DFT results

[HSE06 hybrid DFT] MnTa2Ti3 (R-3m, no. 166): softest optical mode frequency at q = 0 (negative if unstable) = 130.8 cm⁻¹
[r²SCAN+rVV10] CsAu(110) (Pm-3m)/ZrS3(001) (P21/m) junction: interface separation energy = 0.32 J m-2, shortest nearest-neighbour distance across the interface = 3.27 Å, interface dipole Δ = -0.84 eV
[r2SCAN meta-GGA] ScSn (Cmcm, no. 63), recoil-free γ-ray resonance absorption by tin-119: tin isomer shift referenced to SnO2 or CaSnO3 = 1.90 mm/s, quadrupolar splitting for Sn = 1.03 mm/s, zz component of the Sn electric-field-gradient tensor in its principal axis system = -11.9 ×10²¹ V/m², asymmetry parameter η of the Sn EFG tensor = 0.57
[r2SCAN meta-GGA] SrRu2As2 (I4/mmm): CIE L* = 72, CIELAB a* (+ red, − green) = -3, b* value = -1, colour coordinate C* (CIELAB) = 3